Compound; Symmetry; Method; Result
defect chalcopyrite MgGa2Se4; -; r2SCAN+rVV10 and r2SCAN; "electron Frohlich coupling 0.518; electron polaron binding 17 meV; electron polaron mass 0.23 m_e; hole Frohlich coupling 1.62; hole polaron binding 54 meV"
C15 ZrZn2; Fd-3m; r2SCAN; "rms displacement along one axis at 0 K (Zr) 0.037 Å; rms displacement along one axis at 0 K (Zn) 0.043 Å"